compound	symmetry	case	functional	remark	result
NaCuMnTe3	P21/m	-	r2SCAN+rVV10	-	magnetisation 0.25 T; spin polarisation at Fermi level 53 %
Rb4PbBr6	R-3c	-	r2SCAN+rVV10	-	elastic constant (C11) 24.5 GPa; elastic constant (C12) 10.6 GPa; elastic constant (C13) 10.3 GPa; elastic constant (C33) 28.4 GPa; elastic constant (C44) 10.9 GPa; elastic constant (C14) 0.8 GPa
Ti on amorphous ZrO2	-	-	r2SCAN with HSE06 band edges	a learned potential made the glass; doubtful	hole barrier 4.173 eV
AuCo$_{2}$Zr$_{3}$	P4/mmm, #123	-	r²SCAN	-	elastic constant (C11) 194 GPa; elastic constant (C12) 96.5 GPa; elastic constant (C13) 111 GPa; elastic constant (C33) 202 GPa; elastic constant (C44) 56.6 GPa; elastic constant (C66) 50.5 GPa
Ga$_{6}$RuNi$_{5}$	Cmmm, #65	-	r²SCAN	-	volume 12.2 Å³ per atom
Zn$_{3}$PtIr$_{2}$Y$_{3}$	P$\bar{6}$2m, #189	-	r²SCAN	-	resistivity times mean free path along worst axis 21.3 ×10⁻¹⁶ Ω m²
AlNiSrSi$_{2}$	I$\bar{4}$m2, #119	-	r²SCAN	-	width of hyperbolic range 0.00 eV; mean interband ε2 from 800 to 2500 nm 17
ZnBr$_{2}$	-	neutral Zn-site vacancy in a sheet, 36 atoms/cell	r²SCAN	-	ionization energy 6.74 eV